Calculated properties

formula & space group & system & functional & lowest optical phonon at the zone centre (negative if imaginary) [cm⁻¹] \\
\hline
Hf2Ni4ZnAl & P-3m1 & - & HSE06 & 89.72 \\
cubic titanium carbide & - & ε_[111] = +2%, uniaxial & r2SCAN & 491.4 \\